TiSnO4 [I-4m2] by PBE → cell volume 156.5 Å³, number of formula units Z 2
YMg2MnH8 [P-3m1] by r²SCAN → cell volume (12 atoms) 101.5 Å³
SeI2 [P42/mnm] by rev-vdW-DF2 → conventional cell volume (6 atoms) 244.3 Å³
CSe2 [P42/mnm] by HSE06+D3 → volume of the conventional unit cell (6 atoms) 213.9 Å³
D022 MoNi3 by PBEsol → unit cell volume 91.55 Å³, number of atoms in the cell 8
Ru3Se5F2 [Pca21] by r²SCAN+rVV10 → cell volume V 1338 Å³, number of atoms in the cell 80
AlNb2Mo [Immm] by rMS-RPBEl → volume of the conventional unit cell (8 atoms) 134.7 Å³
Ga3AlSb4 [Amm2] by PET-OMAD-S (machine-learned potential) → volume of the conventional unit cell 458.8 Å³, number of atoms in the cell 16
Sc8Mn3SnN2 [Amm2] by PET-OMat-S (machine-learned potential) → unit cell volume 536.9 Å³, number of formula units Z 2, volume per atom 19.18 Å³
Ba2HfSnO6 [Fm-3m] by HSE06 → cell volume (40 atoms) 570.0 Å³
Si2GeSn [P-4m2] by PBEsol → conventional cell volume 96.35 Å³, number of formula units Z 1
Zr2TiRuN4 [P21/m] by r²SCAN → unit-cell volume 172.7 Å³, number of formula units Z 2, volume per atom 10.80 Å³
BaPt [P63/mmc] by r²SCAN → unit cell volume 122.0 Å³, number of formula units Z 2
rock-salt InP [Fm-3m] by HSE06 → unit cell volume 163.7 Å³, number of atoms in the cell 8
Mg2Sb2O7 [C2/m] by HSE06 → conventional cell volume (22 atoms) 302.5 Å³
C7H4N4S [P21/c] by r²SCAN+rVV10 → conventional cell volume (64 atoms) 720.6 Å³
MgZn2N2 [P-3m1] by PET-OMat-S+D3(BJ) (machine-learned potential) → volume of the unit cell (5 atoms) 54.20 Å³, volume per atom 10.84 Å³
Co2GeSi [P21] by PET-OMat-S (machine-learned potential) → conventional cell volume 93.35 Å³, number of formula units Z 2
ordered CuGa0.5Al0.5S2 [P-42c] by r²SCAN → volume of the conventional unit cell 295.2 Å³, number of atoms in the cell 16
Pt3Te2 [R32] by revTPSS → unit cell volume (hexagonal axes) 311.1 Å³, number of atoms in the cell 15
HgMo6S8 [R-3] by r²SCAN → conventional cell volume (hexagonal axes) 842.0 Å³, number of atoms in the cell 45, volume per atom 18.71 Å³
Li6VBr4Cl4 [I4/mmm] by r²SCAN → cell volume V 594.8 Å³, number of formula units Z 2, volume per atom 19.83 Å³
Hf2ZrNi2AuZn3 [Amm2] by r²SCAN → unit cell volume 289.4 Å³, number of atoms in the cell 18, volume per atom 16.08 Å³
KZn4P3 [R-3m] by PET-OMat-S (machine-learned potential) → volume of the conventional unit cell (hexagonal axes, 24 atoms) 492.4 Å³, volume per atom 20.52 Å³